Simulation summary

## C4H20N18O2 (space group P-1)
hybrid DFT (HSE06) results
calculated least direct gap: 5.61 eV
calculated band gap with spin-orbit coupling: 5.52 eV